Calculated properties

rhombohedral AlBiMg2O6 in R3 | HSEsol | calculated band gap: 3.18 eV
monoclinic BaFSe in C2/m | GW (G₀W₀@r2SCAN) | calculated band gap: 4.02 eV
trigonal F9Na2Rb3Zn in P-3m1 | r2SCAN | calculated band gap: 0.00 eV
tetragonal Al4PtRh in P4/mmm | r2SCAN | calculated band gap: 0.00 eV
Cu2NiSnS4 in C2 | HSE06 | calculated band gap: 0.99 eV [measured: Cu2NiSnS4 (phase not stated): optical gap = 1.35 eV (direct, Cu-rich and Ni-poor film, Tauc plot)]
orthorhombic Nb12Sn3V in Pmmm | r2SCAN | calculated band gap: 0.00 eV
Lu2Zr2O7 in C2/m | PBEsol | calculated band gap: 4.09 eV
orthorhombic HfRhZr in Cmcm | r2SCAN | calculated band gap: 0.00 eV
L12 AlCo3, under biaxial strain of +1.5% in the (001) plane | HLE17 | calculated band gap: 0.00 eV
monoclinic Mo3O2S4 in Cm | evGW0 | calculated band gap: 1.64 eV
rhombohedral B6BrK3O10 in R3m | B3LYP | calculated band gap: 6.84 eV
V11Mo in Immm, (001) surface, 12.6 Å film | vdW-DF3-opt2 | calculated band gap: 0.00 eV
MoMn4C2 in Cmcm | r2SCAN | calculated band gap: 0.00 eV
Ge2BiGaTe5 in Cm | HSE06 | calculated band gap: 0.77 eV
orthorhombic Bi3Hf4Sb3Sn2 in Fmm2 | AM05 | calculated band gap: 0.00 eV
monoclinic BiO6SbV in C2/c | r2SCAN+U | calculated band gap: 0.81 eV